Computed values

| Compound | Space group | Case | Functional | Result |
|---|---|---|---|---|
| ordered Mg0.25Hg0.75S | P-43m, cubic | S self-interstitial | the study of a defect in DD-RSH-CAM (with r2SCAN+rVV10's lattice and size correction) | DD-RSH-CAM donor ionization energy 0.70 eV; deepest defect level from the nearest band edge (DD-RSH-CAM) 0.70 eV |
| Ga2SnO4 | Ama2 | interstitial Ni | the study of a defect in DD-RSH-CAM (with r2SCAN's lattice and size correction) | DD-RSH-CAM donor ionization energy 1.37 eV; DD-RSH-CAM acceptor transition level of the defect relative to the valence band maximum 3.84 eV; deepest defect level from the nearest band edge (DD-RSH-CAM) 1.67 eV |
| Bi2 O5 Zn1 | Pbca, orthorhombic | interstitial Ca atom | the study of a defect in DD-RSH-CAM (with r2SCAN's lattice and size correction) | DD-RSH-CAM donor ionization energy 0.39 eV; deepest defect level from the nearest band edge (DD-RSH-CAM) 0.39 eV |